Simulation summary

compound & space group & theory & unit cell volume [Å³] & number of formula units Z \\
\hline
orthorhombic HfVC & Pnma & DFT (PBE) & 168.8 & 4 \\